La₅NbN₆ [No. 12]
functional: r²SCAN
resistivity times mean free path along worst axis: 24.3 ×10⁻¹⁶ Ω m²